DFT results

LaPdSn (P-62m) / r2SCAN / phonon energy ħω below which 50% of the resistivity ρ(77 K) arises 10 meV
MgZn2-type ZrRu<sub>2</sub> / r2SCAN / phonon energy ħω below which 50% of the resistivity ρ(77 K) arises 13 meV
Ba3Zn2Si4 (C2/m) / r2SCAN / phonon energy ħω below which 50% of the resistivity ρ(77 K) arises 14 meV
Sc<sub>5</sub>ZrZn<sub>4</sub> (P4/mmm) / r2SCAN / phonon energy ħω below which 50% of the resistivity ρ(77 K) arises 12 meV
C15 YIr2 (Fd-3m) / PBEsol + spin-orbit coupling / phonon energy ħω below which 50% of the resistivity ρ(77 K) arises 11 meV
Y<sub>3</sub>Co<sub>3</sub>Si<sub>7</sub> (Amm2) / r2SCAN / phonon energy ħω below which 50% of the resistivity ρ(77 K) arises 8.8 meV
V<sub>4</sub>AuGaC<sub>2</sub> (P-6m2) / PBEsol + spin-orbit coupling / phonon energy ħω below which 50% of the resistivity ρ(77 K) arises 15 meV
Er<sub>2</sub>Mg<sub>3</sub>Ru (P4/mmm) / r2SCAN / phonon energy ħω below which 50% of the resistivity ρ(77 K) arises 13 meV